At the LDA level, C7H5Br2NO2 (space group No. 2) (remark: doubtful) shows a mean electron effective mass of 6.19 m_e.